Calculated properties

| formula | space group | system | functional | remark | result |
|---|---|---|---|---|---|
| CeNbN3 | P21/m | - | r2SCAN meta-GGA | - | average atomic basin volume of cerium from Bader analysis 17.5 Å^3; average atomic basin volume of niobium from Bader analysis 11.6 Å^3; average atomic basin volume of nitrogen from Bader analysis 16.2 Å^3 |
| Np2Be4AlSi3 | P-4m2 | - | r2SCAN meta-GGA | - | mean Bader charge on neptunium atoms 1.25 e; mean Bader charge on beryllium atoms 1.25 e; mean Bader charge on aluminum atoms -0.20 e; mean Bader charge on silicon atoms -2.44 e |
| La2Rh5Zn2In | P4/mbm | - | r2SCAN meta-GGA | - | reflectance at a wavelength of 450 nm 43 %; reflectance at a wavelength of 550 nm 51 %; reflectance at a wavelength of 633 nm 53 %; reflectance at a wavelength of 650 nm 54 % |
| In(101) deposited on α-cristobalite-structured SiO2(001) | - | - | r2SCAN+rVV10 | - | interfacial separation 1.15 Å |
| Cu3NiTe4 | P-43m | on the lattice of Cu3ZnTe4 | DFT-LDA | - | electronic DOS in a window of about ±0.2 eV centered on the Fermi energy 0.613 states/eV per atom |
| NbPd3 on a 3C-SiC(110) substrate | - | - | r2SCAN meta-GGA | - | areal energy density of the interface 1.40 J/m2 |
| TaMnFe2C | P4/mmm | - | r2SCAN meta-GGA | - | maximum spin moment within an atomic sphere 1.74 μ_B |
| Ca5Pd6Ge6 | Im-3m | - | r2SCAN meta-GGA | - | interband contribution to ε2 at 0.5 eV 35; interband contribution to ε2 at 0.75 eV 26; interband contribution to ε2 at 1 eV 13; interband contribution to ε2 at 1.25 eV 9.1; interband contribution to ε2 at 1.5 eV 11; interband contribution to ε2 at 2 eV 15 |
| PtNiCu2Al6 | Cm | - | DFT (PBEsol) | - | E_f -0.52 eV per atom |
| Ti4Fe2Ga5 | P2/m | - | r2SCAN meta-GGA | - | shear modulus 68.8 GPa; Young modulus 172 GPa; Poisson's ratio (μ) 0.25; density 6.52 g/cm3; bulk modulus B 116 GPa; universal anisotropy factor AU 0.36 |
| C16H21ClNRu | P-1 | - | r2SCAN+rVV10 | - | absolute value of the nuclear quadrupole coupling constant of ruthenium 144 MHz; position of the highest-frequency peak in the ruthenium NQR spectrum 38.7 MHz; chlorine electric field gradient (Vzz) 13.0 ×10²¹ V/m²; chlorine electric field gradient (EFG) asymmetry parameter 0.19; absolute value of the nuclear quadrupole coupling constant of chlorine 25.7 MHz; position of the highest-frequency peak in the chlorine NQR spectrum 12.9 MHz |
| Ba3CoMn2O9 | C2/m | - | r2SCAN+U | - | average atomic basin volume of barium from Bader analysis 21.5 Å^3; average atomic basin volume of cobalt from Bader analysis 6.6 Å^3; average atomic basin volume of manganese from Bader analysis 6.7 Å^3; average atomic basin volume of oxygen from Bader analysis 12.1 Å^3 |
| Sr2Cu2ZnO2S2 | I4/mmm | - | r2SCAN meta-GGA | - | S 3p electron count per atom (filled states) 5.2; normalized first moment of the occupied S 3p projected density of states about the VBM -4.07 eV |
| FeAm2SbO7 | Imma | - | r2SCAN+U | - | electron effective mass along the b axis 3.8 mₑ; electron effective mass along a 5.5 mₑ; me*[001] 6.3 mₑ |
| Tl2MnAcCl8 | P-1 | - | r2SCAN+U+rVV10 | - | volume 27.7 Å3/atom |
| amorphous silicon zirconium oxynitride (Si0.79Zr0.21O0.428N1.048) | - | - | r2SCAN with HSE06's shift | a learned potential made the glass | calculated Tauc bandgap Eg 3.69 eV; real part of the refractive index at 633 nm 2.078 |
| (BixLa1−x)2O2Te (x = 0.75) | I4/mmm | chemically disordered alloy | HSE06 hybrid DFT | - | energy gap to the conduction band edge at the zone-boundary point k = (0.5, 0.5, 0) 1.26 eV |
| orthorhombic Sr3GeO(100)/cubic Ho2O3(110) interface | - | - | r2SCAN+rVV10 | - | W_sep 1.05 J/m2; shortest interatomic distance across the interface 2.32 Å; interfacial dipole shift 0.470 eV |
| Sc2(TeO3)3 | P63/m | - | r2SCAN meta-GGA | - | electron effective mass 2.30 mₑ |
| LiBiF4 | I41/amd | - | SevenNet-l3i5 (machine-learned potential) | - | lowest zone-centre optic mode frequency (negative when imaginary) -131.3 cm⁻¹ |
| LaPrPt10 | Immm | - | LDA+U | - | magnetic moment per atom 0.17 μB per atom |
| KGeH3 | P21/m | Al on Ge's site | r2SCAN with HSE06 band edges | - | ZPL position for hole capture by a center of charge -1 2.12 eV; reorganization energy for hole capture by the q = -1 defect 0.72 eV; mean energy of the phonons coupled to hole capture by a centre of charge -1 105 meV; classical NMP hole-capture barrier (initial charge state -1) 0.68 eV; free-to-bound emission peak (radiative hole capture, initial q = -1) 1.40 eV; PL FWHM (300 K, hole capture, initial charge -1) 0.66 eV |
| Ba2SeBr2 | R-3m | - | r2SCAN with spin–orbit coupling | - | ΔSO 0.38 eV; magnitude of the valence-band spin splitting 0.00 meV; spin-splitting parameter α of the valence band 0.00 eV Å; energy separation of the spin-split conduction bands 0.00 meV; spin-splitting parameter α of the conduction band 0.00 eV Å |
| Rb2K3BaBr6 | C2/m | - | r2SCAN+rVV10 | - | position of the reflectivity dip 720 nm; reflectance at the dip 3 % |